DFT results

tetragonal GaAlP2 (space group P-4m2, No. 115), under biaxial strain of +2% in the (001) plane by PBEsol (remark: doubtful) -> average in-plane stress (σ_xx + σ_yy)/2 (tensile > 0) 2.352 GPa
ScInN2 (space group C2/m), +2.25% biaxial strain in the (001) plane by LDA -> average in-plane stress (σ_xx + σ_yy)/2 (tensile > 0) 9.135 GPa